First-principles data

At the r²SCAN level, tetragonal InSnTa2V4 (P4/mmm, tetragonal) shows a magnetic moment of 0.00 μB/formula unit.
At the v2-sregTM level, orthorhombic Co5Ni (Cmmm, orthorhombic) shows a magnetic moment of 9.3 μB/formula unit.